{"formula": "Sc6N3SO2", "sg": "C2/m", "xc": "HSE06", "volume of the conventional unit cell (24 atoms) [Å³]": 292.3, "volume per atom [Å³]": 12.18}
{"formula": "AlH3TeO6", "sg": "P63", "xc": "r2SCAN+rVV10", "volume of the conventional unit cell (Z = 2) [Å³]": 209.7}